Simulation summary

According to r2SCAN+rVV10, Y2GeSe4 (Fd-3m) has a ΔH_f of -1.5 eV per atom.
At the r2SCAN+rVV10 level, Ir2Au2Te5 (P21/m) shows a magnetization M of 0.0 Bohr magnetons per atom.
At the r2SCAN+D3(BJ) level, PbSn5As6 (Cm) (using the Sn5GeAs6 cell parameters) shows a min. optical phonon freq. at Γ (imag. as negative) of 37.50 cm^-1.
At the r2SCAN level, PbCs3F6 (P21/c) shows a number of 5p electrons per cesium atom in filled states of 5.9, a centre of gravity of the occupied Cs 5p states with respect to the top of the valence band of -7.27 eV, a number of 6s electrons per lead atom in filled states of 1.4, a centre of gravity of the occupied Pb 6s states with respect to the top of the valence band of -5.81 eV, a number of 6p electrons per lead atom in filled states of 0.7 and a centre of gravity of the occupied Pb 6p states with respect to the top of the valence band of -4.41 eV.
At the r2SCAN level, irarsite (IrAsS) (P213) shows a compression modulus of 182 GPa.
At the r2SCAN level, Au2InSn (Pmmn) (remark: metallic, and in good metals electrons carry most of the heat) shows a ratio of bulk modulus to shear modulus of 3.80, a longitudinal wave speed c_L of 3.20 km s⁻¹, a v_t of 1.41 km s⁻¹, an average acoustic velocity of 1.59 km s⁻¹, a Debye temperature of 168 K and a minimum phonon thermal conductivity of 0.42 W/(m·K).
According to HSE06, LiGeS (P-3m1) has a computed energy gap of 0.4 eV.
At the r2SCAN+rVV10 level, Fm-3m Ag(100) on Pm-3m NbO(100) shows a work of separation of 2.72 J m⁻², a minimum distance across the interface d_min of 2.58 angstrom and a contact potential difference of 0.985 eV.
According to AM05, AuCaAs (P63mc) (remark: doubtful: it includes the strain energy of another functional's geometry) has a ΔH_f of -0.8 eV per atom.
According to r2SCAN, NiIr (P4/mmm) has a maximum local magnetic moment of 0.54 μ_B, a volume magnetization μ_0M of 0.00 T, an abs(P(E_F)) of 0.00 % and an energy of the lowest non-ferromagnetic order relative to the ferromagnetic state of -7 meV per magnetic atom.
At the r2SCAN+rVV10 level, a-(La2O3)0.353(TiO2)0.331(ZrO2)0.23(Sc2O3)0.086 (remark: a learned potential made the glass) shows a dielectric constant (electronic part) of 4.49 and an ε(0) of 24.4.
At the r2SCAN level, Mg4PdIn3 (P4/mmm) shows a number of 4d electrons per palladium atom in filled states of 9.7, a barycentre of the filled part of the Pd 4d band referenced to the Fermi energy of -3.32 eV, a number of 5s electrons per indium atom in filled states of 1.4, a barycentre of the filled part of the In 5s band referenced to the Fermi energy of -5.48 eV, a number of 5p electrons per indium atom in filled states of 2.8 and a barycentre of the filled part of the In 5p band referenced to the Fermi energy of -3.04 eV.
At the PBEsol level, ScPo (P63/mmc) shows a computed energy gap of 0.0 eV.
At the r2SCAN+rVV10 level, (NH4)2PdCl6 (ammonium hexachloropalladate) (Fm-3m) shows an electron effective mass m* of 0.65 m₀.
According to G0W0 from r2SCAN, TiTeSe (P3m1) has a G0W0 electron inelastic mean free path at 5 eV of 1.5 nm, a hot-hole lifetime at 2 eV (G0W0) of 6.3 fs and a hole IMFP at 2 eV (G0W0) of 3.1 nm.
At the r2SCAN+rVV10 level, ordered Hg0.5Cd0.5S (R3m) shows a highest phonon frequency ω_max of 298 cm^-1, a maximum ω_LO(Γ) of 297 cm^-1, a first moment of the normalized phonon density of states of 160 cm^-1, a Debye temperature Θ_D based on the mean phonon frequency ⟨ω⟩ of 307 K, a largest phonon band gap of 57 cm^-1 and a zero-point vibrational energy of 29.8 meV/atom.
According to r2SCAN+rVV10 with HSE06 band edges, MAX-phase Ti2AlN (0001) on top of orthorhombic AlInN2 (100) [wurtzite (11-20)] (remark: this method failed a lab check: a barrier's change between two metals on one substrate) has an electron Schottky barrier of 0.22 eV and a hole Schottky barrier of 2.30 eV.
According to r2SCAN+rVV10, cubic TmMg (110)/zinc-blende zinc telluride (110) has a minimum distance across the interface d_min of 2.76 angstrom and an interface dipole barrier of -0.324 eV.
At the r2SCAN+rVV10 with HSE06 band edges level, RuAl(110) on Al2O3(100) (β-gallia structure) shows an electron Schottky barrier of 2.73 eV.
At the r2SCAN level, CuIr3Y2P4 (P-4m2) shows an interband imaginary permittivity ε″ at 0.5 eV of 58, an interband imaginary permittivity ε″ at 0.75 eV of 33, an interband imaginary permittivity ε″ at 1 eV of 23, an interband imaginary permittivity ε″ at 1.25 eV of 21, an interband imaginary permittivity ε″ at 1.5 eV of 17 and an interband imaginary permittivity ε″ at 2 eV of 9.9.
At the r2SCAN level, TiTa2W2Mo4 (C2/m) shows an interband imaginary permittivity ε″ at 0.5 eV of 64, an interband imaginary permittivity ε″ at 0.75 eV of 40, an interband imaginary permittivity ε″ at 1 eV of 45, an interband imaginary permittivity ε″ at 1.25 eV of 38, an interband imaginary permittivity ε″ at 1.5 eV of 32 and an interband imaginary permittivity ε″ at 2 eV of 26.
According to r2SCAN+rVV10, a barium (110)/silicon carbide (110) (zinc blende type) stack (remark: this method failed its lab check) has a work of separation of 2.03 J m⁻², a work of adhesion (limited to the metal's work of cohesion) of 0.80 J m⁻² and a Young's contact angle of 0 °.
According to PET-OMat-S (machine-learned potential), WV4 (I4/m) has a ΔH_f of 0.0 eV per atom.
At the r2SCAN level, ordered Si0.5Ge0.5N (Pmn21) shows an orientationally averaged effective hole mass (harmonic average) of 0.366 m₀, a maximum phonon frequency at Γ (simulation cell) of 985.6 cm^-1 and an energy relative to the composition-weighted average of SiN and GeN in their Pnnm forms of -18.09 meV/atom.